Within r²SCAN, Rb3LaF6 (R3) is found to have a net magnetic moment of 0.00 μB per formula unit.

InSeS (P21/c, No. 14) was studied in r²SCAN+rVV10, where its net magnetic moment equals 0.00 μB per formula unit.

Co8GaGe7 (R3, No. 146) was studied in r²SCAN, where its net magnetic moment equals 0.00 μB per formula unit.

Within r²SCANh, GaAlP2 (I-42d) is found to have a net magnetic moment of 0.00 μB per formula unit.

Within r²SCAN, LaRhPt2 (R-3m, No. 166) is found to have a net magnetic moment of 0.00 μB per formula unit.

Ti4Nb4Mo4CoCu3 (P-43m, No. 215) was studied in GGA-PBEsol (remark: another spin order may be lower), where its net magnetic moment equals 1.04 μB per formula unit.

Within r²SCANh, LaCu3Cr4O12 (Im-3) is found to have a net magnetic moment of 0.00 μB per formula unit.

V2O5 (F-43m) was studied in r²SCAN+U, where its net magnetic moment equals 0.00 μB per formula unit.